formula	space group	system	method	remark	result
Ba3SrRh2O9	P-3m1	1.5 GPa	r²SCAN	-	net magnetic moment 0.27 μB per atom
La3Ge2Si2	C2/m	-	r²SCAN	-	states at the Fermi level per eV per atom of its element (La 5d) 0.44; states at the Fermi level per eV per atom of its element (La 4f) 0.072; states at the Fermi level per eV per atom of its element (Ge 4s) 0.013; states at the Fermi level per eV per atom of its element (Ge 4p) 0.21; states at the Fermi level per eV per atom of its element (Si 3p) 0.14
ordered V3W0.5Mo1.5	P2_1/m	-	r²SCAN	-	states at Fermi level with spin-orbit coupling 0.87 per eV per atom
AuSb2	Cmcm	-	r2SCAN+rVV10	-	plasma frequency 7.46 eV; rms Fermi velocity 11.0 ×10⁵ m/s; resistivity times mean free path 10.3 ×10⁻¹⁶ Ω m²; lowest plasma frequency 5.65 eV; highest plasma frequency 9.23 eV; resistivity times mean free path along best axis 7.45 ×10⁻¹⁶ Ω m²
SrMo2Ge2C	P4/mmm	-	r²SCAN	-	states at the Fermi level 0.43 per eV per atom
Na2ZnS2	Ibam	evaluated at temperature T = 300 K	r²SCAN	-	cubic forces at classical thermal displacements percent of harmonic 26; four phonon percent of heat carrying phonons scattering 20; tunnelling percent of conductivity 19
ordered Bi2Se1.5Te1.5	R3m	at the lattice parameters of Bi4S3Te3	rev-vdW-DF2	doubtful: the gap is so narrow that the bands may be crossed or inverted	theoretical band gap 0.08 eV
Suzuki-phase Na6FeCl8	-	-	HSE06	-	theoretical least direct gap 3.96 eV
InOBr	Pmmn	evaluated at temperature T = 300 K	r2SCAN+rVV10	-	median free path (heat carriers) 14 nm; median speed (heat carriers) 2.2 km/s; median lifetime (heat carriers) 7.8 ps
Mg2MnVN4	Pmn2_1	-	r²SCAN	-	states at the Fermi level per eV per atom of its element (Mn 3d) 0.53; states at the Fermi level per eV per atom of its element (V 3d) 0.20; states at the Fermi level per eV per atom of its element (N 2p) 0.13
RbPaCl5	C2/c	-	r2SCAN+rVV10	-	sizes of spin moments (with spin-orbit coupling, Pa) 0.84 μB
Hf5Fe4Ni	P4/mmm	-	r²SCAN	-	states at Fermi level with spin-orbit coupling 0.43 per eV per atom; cohesive energy with spin-orbit coupling 5.51 eV/atom
In3AsTeSe2	Cm	-	r2SCAN+rVV10 and r2SCAN	-	elastic constant (C44) 19.5 GPa; elastic constant (C55) 17.2 GPa; elastic constant (C66) 11.6 GPa; elastic constant (C15) 0.0 GPa; elastic constant (C25) 5.5 GPa; elastic constant (C35) -6.6 GPa
ScHfNiRu	F-43m	-	r²SCAN	-	permittivity at 633 nm (ε1) 1.8; permittivity at 633 nm (ε2) 13
AgIn2Te3At	Cm	-	r2SCAN+rVV10	-	nearest neighbours (Ag–Te) 2.72 Å; nearest neighbours (In–Te) 2.78 Å; nearest neighbours (In–At) 2.85 Å
K2Zn(H2P2O7)2·2H2O	P-1	Zn-on-K antisite, in the growth limit that most favours this defect	r2SCAN with HSE06 band edges	-	formation energy with Fermi level in mid gap 2.36 eV
Zn4MnS5	Cm	-	r²SCAN	-	energy above hull 9 meV/atom; cohesive energy 3.39 eV/atom; density 3.97 g/cm³
BaRuRhP2	I-4m2	-	r²SCAN	-	states at the Fermi level 0.32 per eV per atom
Co2PdNi3	P3m1	-	PBEsol	-	density of states within about 0.4 eV of the Fermi level 1.290 states/eV per atom; spin polarisation near the Fermi level -65.72 %; largest spin moment on one atom 1.768 μB
rhombohedral Al4C3	-	-	HSE06	-	theoretical least direct gap 2.90 eV
Ba2RuZnN	P4/mmm	-	r2SCAN+rVV10	-	field gradient Vzz (N) -5.51 ×10²¹ V/m²; field gradient's asymmetry (N) 0.00; quadrupole coupling size (N) 2.72 MHz; highest NQR line (N) 2.04 MHz
AgCuAlGaSe2Te2	P2	2:2 superlattice	PET-OMat-S+D3(BJ) (machine-learned potential)	-	shear modulus (Hill average) 18.98 GPa; Young's modulus (Hill average) 51.15 GPa; Poisson's ratio (Hill average) 0.347; longitudinal speed of sound in a polycrystal 3.836 km/s; transverse speed of sound in a polycrystal 1.855 km/s; elastic Debye temperature 210.5 K
AlTiVO6	P4_2nm	-	r²SCAN	-	theoretical least direct gap 1.41 eV
CuSbO3F	P-1	-	r²SCAN	-	electron mass (at 15° from the normal to the bc plane) 0.35 m_e; electron mass (at 15° from the normal to the ab plane) 0.38 m_e; electron mass (at 16° from b) 0.40 m_e